Calculated properties

Task: estimate the r2SCAN+SOC result for P3SbY4 [Cmmm, #65].
Answer: unit cell volume 393.5 Å³ and number of atoms in the cell 16

Task: estimate the r2SCAN result for Hf4CuC3 [P63/mmc].
Answer: unit cell volume 222.7 Å³ and number of formula units Z 2

Q: What does r2SCAN give for SeZr3 [I-4, #82]?
A: The volume of the conventional unit cell is 664.6 Å³ and the number of atoms in the cell is 32.

Task: estimate the r2SCAN result for RuRh3In4 [P4/mmm].
Answer: unit-cell volume 131.4 Å³, number of atoms in the cell 8 and volume per atom 16.42 Å³